When the (105) surface of Pd2Ga2O7 in P2/m is calculated with r2SCAN meta-GGA (remark: perhaps lowered by a distortion), the γ_surf is 1.19 J m-2. When the (100) surface of SmNi2B2C in I4/mmm (5.4 Å film) is calculated with HSE06 hybrid DFT (remark: doubtful: it includes the strain energy of another functional's geometry), the γ_surf is 1.90 J m-2. We ran r2SCAN meta-GGA on Nb₅B₂HSe (001) in I4/mcm (another cut of the same face) and found that its γ_surf is 1.47 J m-2. When the (100) surface of SrAu2SiSe4 in I222 (6.6 Å film) is calculated with SCAN+rVV10 (remark: doubtful: it includes the strain energy of another functional's geometry), the γ_surf is 0.43 J m-2. When Na₂PSe₂S (010) in C2/m is calculated with r2SCAN+rVV10, the γ_surf is 0.32 J m-2. When the (001) surface of SrIr4Ga2Ge4 in I-42m (8.9 Å film) is calculated with DFT (PBEsol), the γ_surf is 1.77 J m-2. When the (001) surface of CaMg12Zn23O36 in Cm is calculated with r2SCAN meta-GGA, the γ_surf is 1.11 J m-2. We ran r2SCAN meta-GGA on Pt₂ThO₆ (101̄2) in P3̄1m (remark: may be polar) and found that its γ_surf is 1.62 J m-2.